{"compound": "TiFeCoAl", "space_group": "F-43m", "method": "r²SCAN", "electron occupation of the 3d subshell per titanium atom": 2.9, "VBM-referenced center of mass of the occupied Ti 3d partial DOS [eV]": -2.32, "electron occupation of the 3d subshell per iron atom": 7.1, "VBM-referenced center of mass of the occupied Fe 3d partial DOS [eV]": -1.51, "electron occupation of the 3d subshell per cobalt atom": 7.9, "VBM-referenced center of mass of the occupied Co 3d partial DOS [eV]": -2.03}
{"compound": "tin monosulfide (SnS)", "space_group": "Pnma", "method": "r²SCAN+rVV10", "monolayer EA [eV]": 3.26, "monolayer thickness excluding van der Waals radii [Å]": 2.28, "interlayer spacing in the crystal [Å]": 4.21, "shortest interlayer contact [Å]": 3.37}
{"compound": "amorphous In2O3", "system": "Nb on In's site, mean over sites", "method": "HSE", "remark": "this method failed its lab check; a learned potential made the glass; only 1 of 6 sites gave a value", "(2+/0) transition level above the valence band [eV]": 2.56, "(2+/0) transition level below the conduction band [eV]": -0.47}
{"compound": "RhCoNiO4", "space_group": "P4122", "system": "at 300 K", "method": "r²SCAN+U", "lattice thermal conductivity [W m⁻¹ K⁻¹]": 18, "isotopically pure lattice thermal conductivity [W m⁻¹ K⁻¹]": 18, "lattice thermal conductivity at a grain size of 100 nm [W m⁻¹ K⁻¹]": 8.7, "lattice heat diffusivity [mm²/s]": 5.9, "constant-volume volumetric heat capacity ρc_v [MJ/(m³ K)]": 3.02, "heat-capacity-weighted relative anharmonic linewidth (% of phonon frequency)": 0.92}
{"compound": "Al2Ir3Zr2", "space_group": "R-3m", "method": "GGA-PBEsol", "lowest zone-centre optic mode frequency (negative when imaginary) [cm⁻¹]": 78.02}
{"compound": "ordered Ga0.5Al0.5BO3", "space_group": "R-3", "system": "at 300 K", "method": "r²SCAN", "intragranular κ_lat along the a axis (grain size 100 nm) [W m⁻¹ K⁻¹]": 14, "b-axis lattice thermal conductivity of a single 100 nm grain [W m⁻¹ K⁻¹]": 14, "lattice thermal conductivity κ_L of an individual 100 nm crystallite along the c axis [W m⁻¹ K⁻¹]": 11}
{"compound": "Ru2CoScC", "space_group": "P4/mmm", "method": "r²SCAN", "Sc-3d N(E_F) per eV per Sc atom": 0.080, "Co-3d N(E_F) per eV per Co atom": 0.51, "Ru-4d N(E_F) per eV per Ru atom": 0.62, "C-2p N(E_F) per eV per C atom": 0.040}
{"compound": "Ir7Ca4Ge6", "space_group": "Im-3m", "method": "r²SCAN", "magnetic moment per atom [μ_B/atom]": 0.00}
{"compound": "AlMnCr2", "space_group": "Immm", "method": "r²SCAN", "interband part of Im ε(ω) at a photon energy of 3 eV": 21, "interband part of Im ε(ω) at a photon energy of 5 eV": 9.5}
{"compound": "Sn7TiO16", "space_group": "Immm", "method": "r²SCAN", "mean Bader atomic volume of titanium [Å^3]": 7.0, "mean Bader atomic volume of tin [Å^3]": 9.9, "mean Bader atomic volume of oxygen [Å^3]": 13.1}
{"compound": "1T-niobium disulfide", "space_group": "P-3m1", "method": "MS1", "density of states within about 0.4 eV of the Fermi energy [states/eV per atom]": 0.511}
{"compound": "silver indium selenide (AgInSe2)", "space_group": "R-3m", "system": "Si_Ag defect, 1 in 7", "method": "HSE", "remark": "doubtful: the cell isn't fully relaxed", "density of states within about 0.4 eV of the Fermi energy [states/eV per atom]": 0.117}